r2SCAN + SOC predicts that hole carriers in monoclinic PbZrO3 (Cm, monoclinic) has a Seebeck coefficient (1e+18 cm⁻³ doping, 900 K) of 718 μV/K, a Seebeck coefficient (1e+19 cm⁻³ doping, 900 K) of 520 μV/K, a Seebeck coefficient (1e+20 cm⁻³ doping, 900 K) of 327 μV/K and a Seebeck coefficient (1e+21 cm⁻³ doping, 900 K) of 157 μV/K.